Within r2SCAN, HgSO<sub>4</sub> (mercuric sulfate) (space group Pmn2<sub>1</sub>) (remark: without LO-TO splitting) is found to have a maximum zone-center phonon frequency (no LO-TO splitting) of 1130 cm-1.
NaBrF<sub>2</sub> (space group P6<sub>3</sub>/mmc) (at 8 GPa) was studied in PBEsol (remark: without LO-TO splitting), where its maximum zone-center phonon frequency (no LO-TO splitting) equals 575 cm-1.
C<sub>3</sub>H<sub>20</sub>N<sub>4</sub>O<sub>10</sub> (space group Fmm2) was studied in r2SCAN+D3(BJ) (remark: without LO-TO splitting), where its maximum zone-center phonon frequency (no LO-TO splitting) equals 3554 cm-1.
Within MACE-MPA-0 (machine-learned potential), ordered Mg<sub>0.2</sub>Cd<sub>0.8</sub>S<sub>0.8</sub>Te<sub>0.2</sub> (space group I-4m2) (remark: without LO-TO splitting) is found to have a maximum zone-center phonon frequency (no LO-TO splitting) of 317 cm-1.
Cs<sub>4</sub>Cu<sub>3</sub>Ag (space group Pmm2) (-1% biaxial strain in the (001) plane) was studied in r2SCAN (remark: without LO-TO splitting), where its maximum zone-center phonon frequency (no LO-TO splitting) equals 219 cm-1.
Within PBEsol, HfTi3Mo2Pt2 (space group I4mm) (+1.2% biaxial strain in the (110) plane) (remark: without LO-TO splitting) is found to have a maximum zone-center phonon frequency (no LO-TO splitting) of 291 cm-1.
Within r2SCAN, Sr3MgPdO6 (space group R-3c) (remark: without LO-TO splitting) is found to have a maximum zone-center phonon frequency (no LO-TO splitting) of 616 cm-1.
Within HSEsol, BeZn<sub>2</sub>Te<sub>3</sub> (space group P3m1) (at 1 GPa) (remark: without LO-TO splitting) is found to have a maximum zone-center phonon frequency (no LO-TO splitting) of 489 cm-1.